Simulation summary

[GGA-PBE] TmCr5Cd (space group P63/mmc): volume of the unit cell (28 atoms) = 436.8 Å³, volume per atom = 15.60 Å³
[r²SCAN] C15 MgZn2 (space group Fd-3m): volume of the unit cell (24 atoms) = 384.5 Å³
[PET-OMAD-S (machine-learned potential)] ZrTaNb2N4 (space group P-6m2): volume of the unit cell = 85.89 Å³, number of formula units Z = 1
[GGA-PBEsol] HfZrGe2O8 (space group I-4): volume of the unit cell = 248.1 Å³, number of formula units Z = 2
[r²SCAN] Ca4BiSbO (space group I4mm): volume of the unit cell = 365.4 Å³, number of atoms in the cell = 14, volume per atom = 26.10 Å³
[r2SCAN+rVV10] Rb4Au2SbP (space group Amm2): volume of the unit cell = 538.7 Å³, number of formula units Z = 2, volume per atom = 33.67 Å³
[rev-vdW-DF2] GaB5N4P2 (space group Cm): volume of the unit cell = 305.9 Å³, number of formula units Z = 2, volume per atom = 12.75 Å³
[HSE] Al2S3 (space group R-3c): volume of the unit cell (hexagonal axes, 30 atoms) = 513.6 Å³
[r²SCAN] Ag4Cu3 (space group C2/m): volume of the unit cell = 207.6 Å³, number of formula units Z = 2
[PET-OMAD-S (machine-learned potential)] Hf2CN (space group Cm): volume of the unit cell (24 atoms) = 283.5 Å³
[r²SCAN] Ta2Nb3Mo (space group Amm2): volume of the unit cell (Z = 2) = 210.8 Å³, volume per atom = 17.57 Å³
[PET-MAD-S 1.6 (machine-learned potential)] In5GaP3As3 (space group Cm): volume of the unit cell (Z = 2) = 626.7 Å³
[HISS+SOC] ZnInGaZrN4 (space group Pm): volume of the unit cell (Z = 1) = 106.8 Å³
[MS0] BaAg2TlSe4 (space group I-42m): volume of the unit cell = 445.3 Å³, number of formula units Z = 2
[HSE] Mg4STe3 (space group P3m1): volume of the unit cell = 245.3 Å³, number of atoms in the cell = 8
[HSEsol+SOC] BeGePAs (space group Cc): volume of the unit cell = 290.3 Å³, number of atoms in the cell = 16